| Compound | Space group | Theory | Remark | Result | experiment |
|---|---|---|---|---|---|
| BaPd2As | #141 | r²SCAN+rVV10 | - | permittivity at 633 nm (ε1) 0.76; permittivity at 633 nm (ε2) 11 | - |
| Ba3InGa2O8 | C2/m | r²SCAN shifted to the HSE06 gap | - | refractive index at long wavelengths 1.93; electronic permittivity 3.73; refractive index at 589 nm 2.03; birefringence at long wavelengths 0.202; birefringence at 589 nm 0.337; onset of direct absorption at 1 per μm 2.74 eV | - |
| Mn3O4 | #12 | r²SCAN+U | - | net moment 0.00 μB per atom | Mn3O4 (body-centred tetragonal, I41/amd): saturation moment per atom 0.264 μB (0 K) |
| MgCdZn2Te3S | #8 | r2SCAN | - | mean distance from S to its 4 nearest neighbours 2.480 Å; mean distance from Te to its 4 nearest neighbours 2.719 Å | - |
| Hg4CdTeS4 | I-4m2 | r²SCAN+rVV10 | - | energy of formation -0.29 eV per atom | - |
| CdY2O4 | #63 | PBEsol | - | lowest optical phonon at the zone centre (negative if imaginary) -47.04 cm⁻¹; mean electronic relative permittivity 4.803; long-wavelength refractive index (mean over directions) 2.192 | - |
| KGe3TaO9 | #188 | r2SCAN | - | mean electron mass 0.62 electron masses | - |
| amorphous Ta0.7Mg0.3O2.05 on 4H-SiC | - | r²SCAN with hybrid band edges | a learned potential made the glass | hole barrier 2.43 eV | - |